Crystal	Space group	Case	Method	Remark	Result
NaO3V	R3c	-	a fit to the RPA's screening (on r2SCAN's bands)	-	inverse range of the screening 1.37 Å⁻¹
Fe3Ge4	C2/m	(20-1) surface, ending in Ge over Ge and Fe	r²SCAN	-	surface energy 1.14 J/m2
chalcopyrite GaAs0.5P0.5	I-42d	temperature: 600 K	r²SCAN	-	frequency below which heat is carried (50%) 54 cm-1; frequency below which heat is carried (90%) 123 cm-1
Br2I4NbTl	P1	-	r2SCAN+rVV10	-	density 5.28 g/cm³; cohesive energy 2.94 eV/atom
Ca3Cu2P4Zn2	P-3m1	-	r2SCAN with spin–orbit coupling	The undoped crystal's own electrons and holes change the coefficient by 10 μV/K or more up to 10¹⁸ per cm³ at 300 K, up to 10¹⁹ at 600 K and up to 10²⁰ at 900 K, and the second set's often at heavier doping and lower temperature too. Those values hang on the gap, and on giving electrons and holes the same relaxation time. r2SCAN usually makes a gap too narrow. HSE06 gives these bands a gap of 0.64 eV	undoped Seebeck coefficient (a, 300 K) 222 μV/K; undoped Seebeck coefficient (a, 600 K) 137 μV/K; undoped Seebeck coefficient (a, 900 K) 96 μV/K; undoped Seebeck coefficient (c, 300 K) -423 μV/K; undoped Seebeck coefficient (c, 600 K) -352 μV/K; undoped Seebeck coefficient (c, 900 K) -319 μV/K
In2Ni3	P-3m1	-	PBEsol+DMFT	-	largest lasting moment of a d shell in the paramagnet 0.327 μB; largest instantaneous moment of a d shell 1.030 μB; mass enhancement of the quasiparticles 1.704
Ba2F2Se3Sn	Pnma	-	r2SCAN+rVV10	-	shear modulus 23.3 GPa; Young's modulus 59.4 GPa; Poisson ratio 0.27; density 5.48 g/cm³; hydrostatic bulk modulus 43.2 GPa; universal anisotropy index 0.23
La4Mg7Ge6	C2/m	(100) surface, ending in half a plane of Mg over Mg and Mg	r²SCAN	-	outer atoms move out from slab middle (Mg) -0.21 Å
ordered Cd0.25Zn0.75Se0.75Te0.25	R3m	-	GGA-PBEsol	-	lowest optical phonon at the zone centre (negative if imaginary) 49.14 cm⁻¹
NbSe6Zr2	C2/m	-	r2SCAN+rVV10	-	bulk modulus 36 GPa
Pd9VY2	P4/mmm	-	r²SCAN	-	energy of formation -0.67 eV/atom
Ti3Zn	Pm-3m	-	r²SCAN	-	electrons per atom (filled shells, Ti 3d) 3.1; band centre from the Fermi level (filled shells, Ti 3d) -1.12 eV; electrons per atom (filled shells, Zn 3d) 9.9; band centre from the Fermi level (filled shells, Zn 3d) -6.94 eV